{"formula": "Zr₆C", "sg": "P-31m", "xc": "DFT (PBEsol)", "bulk modulus K [GPa]": 107}
{"formula": "C₁₂H₉ClMnN₈", "sg": "P-1", "xc": "r2SCAN+rVV10", "bulk modulus K [GPa]": 12}
{"formula": "Nb₄NiS₈", "sg": "P6₃/mmc", "xc": "DFT (r2SCAN)", "bulk modulus K [GPa]": 80}
{"formula": "Pd₄Ti₂ZrSb₄", "sg": "Pm", "xc": "DFT (r2SCAN)", "bulk modulus K [GPa]": 112}
{"formula": "AuCuSeS₃", "sg": "P2₁/m", "xc": "DFT (r2SCAN)", "bulk modulus K [GPa]": 44}
{"formula": "NiCo₅", "sg": "P4/mmm", "xc": "PET-OMat-S (machine-learned potential)", "bulk modulus K [GPa]": 169}
{"formula": "Al₃CuNi₂Y₃", "sg": "P-62m", "xc": "DFT (r2SCAN)", "bulk modulus K [GPa]": 96}
{"formula": "PtNiY", "sg": "P6₃/mmc", "xc": "DFT (r2SCAN)", "bulk modulus K [GPa]": 124}
{"formula": "CoV₂", "sg": "I4/mcm", "xc": "PET-OMat-S (machine-learned potential)", "bulk modulus K [GPa]": 203}
{"formula": "brownmillerite-type Co₂Sr₂O₅", "sg": "Ima2", "xc": "DFT-LDA", "bulk modulus K [GPa]": 128}
{"formula": "Co₄Ti₄Ge₇", "sg": "I4/mmm", "xc": "DFT (r2SCAN)", "bulk modulus K [GPa]": 173}
{"formula": "α-CrPO₄", "xc": "r2SCAN+U", "bulk modulus K [GPa]": 121}
{"formula": "ordered Ba₀.₅Sr₀.₅Pb₂", "sg": "P2/m", "case": "periodic 1/1 multilayer", "xc": "PET-OMAD-S (machine-learned potential)", "remark": "doubtful: it relaxed to a cell whose proportions differ from the given one's by over 8%", "bulk modulus K [GPa]": 30}
{"formula": "Ba4Ra2As3I3", "sg": "P-1", "xc": "PET-MAD-S 1.6 (machine-learned potential)", "bulk modulus K [GPa]": 23}
{"formula": "ThRe4Si2", "sg": "Pnnm", "xc": "DFT (r2SCAN)", "bulk modulus K [GPa]": 231}
{"formula": "MnBa₂S₃", "sg": "Pnma", "xc": "r2SCAN+rVV10", "bulk modulus K [GPa]": 48}
{"formula": "Fe₂₃O₂₅", "sg": "P-1", "lab value": "Fe0.92O (alloy, rock-salt (B1), Fm-3m): bulk modulus = 147 GPa (298 K, isothermal, pressure derivative fixed at 4, diamond-anvil x-ray diffraction)", "xc": "r2SCAN+U", "bulk modulus K [GPa]": 170}
{"formula": "HgAu₂GeS₂Te₂", "sg": "C2", "xc": "DFT (PBEsol)", "bulk modulus K [GPa]": 25}
{"formula": "AgCu₆Pt", "sg": "P4/mmm", "xc": "DFT (r2SCAN)", "bulk modulus K [GPa]": 164}
{"formula": "HfZr2Pd4As4", "sg": "Pm", "xc": "DFT (r2SCAN)", "bulk modulus K [GPa]": 134}
{"formula": "ZrScMgYO₆", "sg": "R3", "xc": "DFT (r2SCAN)", "bulk modulus K [GPa]": 162}
{"formula": "Mn₇Ta₂Zr₄", "sg": "R-3m", "xc": "DFT (r2SCAN)", "bulk modulus K [GPa]": 98}
{"formula": "In₄HgP₄S", "sg": "R3m", "xc": "SevenNet-0+D3(BJ) (machine-learned potential)", "bulk modulus K [GPa]": 60}
{"formula": "Nb3Te2", "sg": "I4/mmm", "xc": "r2SCAN+rVV10", "bulk modulus K [GPa]": 65}